DFT results

compound & space group & case & theory & result & expt. \\
\hline
Ca₂Zr₅N₈ & C2/m, monoclinic & - & DFT (r2SCAN) & density 5.35 g/cm³; energy above competing phases 135 meV/atom; cohesive energy 6.38 eV/atom & - \\
Ag₂NiFeF₇ & Imma, orthorhombic & - & r2SCAN+U & largest atomic moment 4.06 μB; magnetisation 0.24 T; lead of parallel spins over the best other order -42 meV per magnetic atom & saturation moment per atom = 0.191 μB (weberite type) \\
KNaPb2O3 & P1 & - & DFT (r2SCAN) & calculated least direct gap 2.03 eV & - \\
Na2LiAlH6 & Fm-3m & -2% uniaxial strain along [110] & DFT (PBEsol) & static permittivity 12 & - \\